Task: estimate the r2SCAN+rVV10 result for SiO2-P2O5-ZnO glass (molar ratio 68.9:11.1:20) (remark: a learned potential made the glass).
Answer: k_min(300 K) in the Cahill-Pohl model 0.94 W m⁻¹ K⁻¹, high-temperature amorphous limit of thermal conductivity (Cahill–Pohl) 1.1 W m⁻¹ K⁻¹, longitudinal wave velocity 5.08 km s⁻¹ and transverse sound velocity 2.99 km s⁻¹

Q: What does r2SCAN+rVV10 give for HfO2-Al2O3 glass (molar ratio 89.5:10.5) (remark: a learned potential made the glass)?
A: The k_min(300 K) in the Cahill-Pohl model is 0.98 W m⁻¹ K⁻¹, the high-temperature amorphous limit of thermal conductivity (Cahill–Pohl) is 1.1 W m⁻¹ K⁻¹, the longitudinal wave velocity is 5.11 km s⁻¹ and the transverse sound velocity is 2.65 km s⁻¹.

Q: What does r2SCAN+rVV10 give for Al2O3-HfO2-WO3 glass (molar ratio 30.7:47.1:22.2) (remark: a learned potential made the glass)?
A: The k_min(300 K) in the Cahill-Pohl model is 0.95 W m⁻¹ K⁻¹, the high-temperature amorphous limit of thermal conductivity (Cahill–Pohl) is 1.1 W m⁻¹ K⁻¹, the longitudinal wave velocity is 4.86 km s⁻¹ and the transverse sound velocity is 2.68 km s⁻¹.

Q: What does r2SCAN+rVV10 give for amorphous Si64H27N9 at 2.093 g/cm³ (remark: a learned potential made the glass)?
A: The k_min(300 K) in the Cahill-Pohl model is 1.1 W m⁻¹ K⁻¹, the high-temperature amorphous limit of thermal conductivity (Cahill–Pohl) is 1.3 W m⁻¹ K⁻¹, the longitudinal wave velocity is 6.85 km s⁻¹ and the transverse sound velocity is 3.95 km s⁻¹.

Task: estimate the r2SCAN+rVV10 result for amorphous Ti85Bi15 oxide (remark: a learned potential made the glass).
Answer: k_min(300 K) in the Cahill-Pohl model 1.1 W m⁻¹ K⁻¹, high-temperature amorphous limit of thermal conductivity (Cahill–Pohl) 1.2 W m⁻¹ K⁻¹, longitudinal wave velocity 5.57 km s⁻¹ and transverse sound velocity 2.94 km s⁻¹

Q: What does r2SCAN+rVV10 give for Ge22.22Sb22.22Se44.44Te11.11 glass (remark: a learned potential made the glass; its conductivities tend to be high)?
A: The k_min(300 K) in the Cahill-Pohl model is 0.27 W m⁻¹ K⁻¹, the high-temperature amorphous limit of thermal conductivity (Cahill–Pohl) is 0.27 W m⁻¹ K⁻¹, the longitudinal wave velocity is 2.29 km s⁻¹ and the transverse sound velocity is 1.23 km s⁻¹.

Q: What does r2SCAN+rVV10 give for Se48Te27Ge25 glass (remark: a learned potential made the glass; its conductivities tend to be high)?
A: The k_min(300 K) in the Cahill-Pohl model is 0.23 W m⁻¹ K⁻¹, the high-temperature amorphous limit of thermal conductivity (Cahill–Pohl) is 0.23 W m⁻¹ K⁻¹, the longitudinal wave velocity is 2.06 km s⁻¹ and the transverse sound velocity is 1.13 km s⁻¹.

Task: estimate the r2SCAN+rVV10 result for Zr0.34La0.31Mg0.24Hf0.11O1.33N0.18 glass (remark: a learned potential made the glass).
Answer: k_min(300 K) in the Cahill-Pohl model 0.92 W m⁻¹ K⁻¹, high-temperature amorphous limit of thermal conductivity (Cahill–Pohl) 1.0 W m⁻¹ K⁻¹, longitudinal wave velocity 5.26 km s⁻¹ and transverse sound velocity 2.73 km s⁻¹